| formula | symmetry | theory | result |
|---|---|---|---|
| TiV₃W₈ | P4̄m2 | PET-OMat-S (machine-learned potential) | cell volume (Z = 1) 203.4 Å³; volume per atom 16.95 Å³ |
| GeSi₂ | P3̄m1 | MS1 | unit cell volume 125.3 Å³; number of atoms in the cell 6 |
| Ba₅SrAu₄ | C2/m | r2SCAN | cell volume 864.4 Å³; number of formula units Z 2 |
| C₂₄H₃₈Si₂ | P1̄ | r²SCAN+rVV10 | unit-cell volume 532.5 Å³; number of formula units Z 1 |
| Mn5Ir3N | P4/mmm | r2SCAN | volume of the conventional unit cell 113.9 Å³; number of formula units Z 1; volume per atom 12.66 Å³ |
| Na₃Lu₄YAg₂O₁₀ | R3̄m | r2SCAN | volume of the conventional unit cell (hexagonal axes) 855.6 Å³; number of formula units Z 3 |
| Y₂SiMoO₈ | I4̄ | PBEsol | cell volume V (Z = 2) 274.3 Å³ |
| Y₃Co₄As₄ | Immm | PBEsol | unit-cell volume 359.0 Å³; number of atoms in the cell 22 |
| Pt₃TeS₄Se | R3 | rVV10 | unit-cell volume (hexagonal axes, 27 atoms) 561.5 Å³ |
| ReAlSn | I4mm | PBEsol | unit cell volume 97.52 Å³; number of atoms in the cell 6 |
| FeGaB | Cmcm | r2SCAN | volume of the conventional unit cell (12 atoms) 123.2 Å³ |
| Pt₅Cu | P4/mmm | PBEsol | unit cell volume 86.58 Å³; number of formula units Z 1; volume per atom 14.43 Å³ |
| AsInS₂ | R3m | HSE06 | unit-cell volume (hexagonal axes, 12 atoms) 284.0 Å³ |
| Te-I | - | revTPSS | unit cell volume 101.6 Å³; number of atoms in the cell 3 |
| Sc₂Ti₃CN₄ | Cmcm | r2SCAN | unit cell volume (40 atoms) 413.2 Å³ |
| In₄As₃P | P4̄3m | LDA | unit cell volume 212.4 Å³; number of formula units Z 1 |